First-principles data

formula & space group & functional & net magnetic moment μ [μB/atom] \\
\hline
orthorhombic TaVGe2 & Pbam, orthorhombic & r2SCAN & 0.02 \\
Ti10Cd2PbB16 & P3m1 & r2SCAN & 0.00 \\